Calculated properties

At the DFT (PBEsol) level, Ca3Tb2Si3O12 (Ia-3d) shows a static dielectric constant of 14.
At the DFT (PBE) level, Ca4TeS3 (Pm-3m) shows a static dielectric constant of 17.